Formula, Space group, Case, Functional, Remark, Result
orthorhombic HfNiSi₃, "Cmmm, no. 65", -, r2SCAN, -, resistivity times mean free path along worst axis 51.6 ×10⁻¹⁶ Ω m²
Y4AsP2Te, Cmmm, -, PBEsol, -, lowest optical phonon at the zone centre (negative if imaginary) 90.07 cm⁻¹
rhombohedral F₆GeNi, "R3̄, no. 148", at 300 K, r2SCAN+U, -, frequency below which heat is carried (50%) 70 cm-1; frequency below which heat is carried (90%) 154 cm-1
triclinic F₈Pb₂W, "P1̄, no. 2", -, r2SCAN+U+rVV10, -, nearest neighbours (W–F) 1.94 Å; nearest neighbours (Pb–F) 2.29 Å
tetragonal Br₅CuRbTl₂, "I4cm, no. 108", -, r2SCAN+U+rVV10, -, field gradient Vzz (Rb) -0.31 ×10²¹ V/m²; field gradient's asymmetry (Rb) 0.14; quadrupole coupling size (Rb) 1.00 MHz; highest NQR line (Rb) 0.503 MHz; field gradient Vzz (Tl) -7.28 ×10²¹ V/m²; field gradient's asymmetry (Tl) 0.56
trigonal Br₆GeRbSb, "P312, no. 149", -, r2SCAN+rVV10, -, mean electron effective mass 0.84 electron masses
tetragonal Li₂NaRbS₂, "P4mm, no. 99", -, PBEsol+SOC, -, mean electron effective mass 0.34 electron masses
orthorhombic aluminum antimonate, "Cmmm, no. 65", at 300 K, r2SCAN, -, lattice thermal conductivity within one 100 nm grain (a) 21 W/(m K); lattice thermal conductivity within one 100 nm grain (b) 15 W/(m K); lattice thermal conductivity within one 100 nm grain (c) 34 W/(m K)
SnSiGe2, P-4m2, -1.5% biaxial strain in the (001) plane, r2SCAN, -, lattice constant a 4.049 Å; lattice constant c 5.922 Å; density 4.995 g/cm³; mean distance to the nearest neighbour 2.468 Å; shortest distance from Si to its first shell of neighbours 2.426 Å; longest distance from Si to its first shell of neighbours 2.426 Å
tetragonal BaCa₉Sr₂, "P4/mmm, no. 123", -, r2SCAN, -, magnetisation 0.034 T; spin polarisation at Fermi level -13 %
CoSc2SnO6, R3, -, r2SCAN+U, -, mean spins with what they induce (Co) 3 μB
CaTe(100)/AlInP₂(001) [zincblende (100)] junction, -, -, r2SCAN+rVV10, -, work of separation 0.508 J/m²; shortest distance across 2.88 Å; interface dipole -0.565 eV
C15 Mo₂Zr, "Fd3̄m, no. 227", -, RPBE, -, elastic constant C33 246 GPa; elastic constant C44 63.1 GPa; elastic constant C66 63.1 GPa
monoclinic gallium(II) bromide, "C2/m, no. 12", -, vdW-DF-cx, -, volume 32 Å³ per atom
(110) cubic FeMnPtTi surface, "F4̄3m, no. 216", 8.5 Å film, PBEsol, doubtful, net magnetic moment 1.1 μB per atom
hexagonal AlIrSc, "P6̄2m, no. 189", -, r2SCAN, -, volume 17 Å³ per atom